Calculated properties

Compound & Space group & Functional & Absolute deviation of the functional's formation energy E_f from the RPA value [eV per atom] \\
\hline
YAu2 & I4/mmm & derived from VASP (r²SCAN) and from the RPA on formation and cohesion (on r²SCAN's orbitals) & 0.029 \\
ScNi2Si2 (scandium nickel silicide) & I4/mmm, no. 139 & derived from VASP (r²SCAN) and from the RPA on formation and cohesion (on r²SCAN's orbitals) & 0.12 \\
Ag2GaAlTe4 (silver gallium aluminum telluride) & I-4, no. 82 & derived from our DFT code (r²SCAN) and from the RPA on formation and cohesion (on r²SCAN's orbitals) & 0.02 \\